First-principles data

r2SCAN gives hexagonal Cu1 Er1 Sn1 (P6_3/mmc, no. 194) a field gradient Vzz (Cu) of 3.55 ×10²¹ V/m², a field gradient's asymmetry (Cu) of 0.00, a quadrupole coupling size (Cu) of 18.9 MHz, a highest NQR line (Cu) of 9.43 MHz, a field gradient Vzz (Sn) of 4.00 ×10²¹ V/m² and a field gradient's asymmetry (Sn) of 0.00.
r2SCAN gives tetragonal Ag2 Bi1 Na1 O4 (P4/nmm, no. 129) a field gradient Vzz (Na) of 0.70 ×10²¹ V/m², a field gradient's asymmetry (Na) of 0.00, a quadrupole coupling size (Na) of 1.77 MHz, a highest NQR line (Na) of 0.884 MHz, a field gradient Vzz (Ag) of 11.9 ×10²¹ V/m² and a field gradient's asymmetry (Ag) of 0.65.
r2SCAN+rVV10 predicts that monoclinic Pb3 Se6 Tl2 U1 (C2/m, no. 12) has a field gradient Vzz (Tl) of 2.05 ×10²¹ V/m² and a field gradient's asymmetry (Tl) of 0.26.
r2SCAN predicts that CaAl2Si3O10·3H2O (Cc) has a field gradient Vzz (Ca) of 1.54 ×10²¹ V/m², a field gradient's asymmetry (Ca) of 0.94, a quadrupole coupling size (Ca) of 1.52 MHz and a highest NQR line (Ca) of 0.294 MHz.
r2SCAN gives tetragonal Al1 B2 Mn5 W2 (P4/mbm, no. 127) a field gradient Vzz (B) of -0.52 ×10²¹ V/m², a field gradient's asymmetry (B) of 0.03, a quadrupole coupling size (B) of 0.509 MHz and a highest NQR line (B) of 0.254 MHz.
r2SCAN+rVV10 gives RbAg3Te2 (C2/m) a field gradient Vzz (Rb) of -1.33 ×10²¹ V/m², a field gradient's asymmetry (Rb) of 0.14, a quadrupole coupling size (Rb) of 4.31 MHz and a highest NQR line (Rb) of 2.16 MHz.
r2SCAN gives monoclinic Cu1 Pb1 Pu1 S3 (P2_1/m, no. 11) a field gradient Vzz (Pb) of -10.2 ×10²¹ V/m², a field gradient's asymmetry (Pb) of 0.32, a field gradient Vzz (Cu) of -1.16 ×10²¹ V/m², a field gradient's asymmetry (Cu) of 0.64, a quadrupole coupling size (Cu) of 6.15 MHz and a highest NQR line (Cu) of 3.28 MHz.
r2SCAN gives hexagonal Ba1 Ga4 Mg6 (P-6m2, no. 187) a field gradient Vzz (Ba) of -1.03 ×10²¹ V/m², a field gradient's asymmetry (Ba) of 0.00, a quadrupole coupling size (Ba) of 5.90 MHz and a highest NQR line (Ba) of 2.95 MHz.
r2SCAN+rVV10 gives C10H10N2NiS8 (P21/c) a field gradient Vzz (N) of -6.00 ×10²¹ V/m², a field gradient's asymmetry (N) of 0.21, a quadrupole coupling size (N) of 2.97 MHz, a highest NQR line (N) of 2.38 MHz, a field gradient Vzz (Ni) of -12.0 ×10²¹ V/m² and a field gradient's asymmetry (Ni) of 0.55.
r2SCAN gives monoclinic Ca3 Ga1 Sn3 (C2/m, no. 12) a field gradient Vzz (Ga) of 1.20 ×10²¹ V/m², a field gradient's asymmetry (Ga) of 0.15, a quadrupole coupling size (Ga) of 4.95 MHz and a highest NQR line (Ga) of 2.49 MHz.
r2SCAN+rVV10 predicts that orthorhombic Ba5 Bi2 Ge1 (Pnma, no. 62) has a field gradient Vzz (Ge) of 4.84 ×10²¹ V/m², a field gradient's asymmetry (Ge) of 0.63, a quadrupole coupling size (Ge) of 22.9 MHz, a highest NQR line (Ge) of 3.69 MHz, a field gradient Vzz (Bi) of 10.4 ×10²¹ V/m² and a field gradient's asymmetry (Bi) of 0.85.
r2SCAN gives CaYMg2 (P4/mmm) a field gradient Vzz (Mg) of 0.10 ×10²¹ V/m², a field gradient's asymmetry (Mg) of 0.00, a quadrupole coupling size (Mg) of 0.470 MHz and a highest NQR line (Mg) of 0.141 MHz.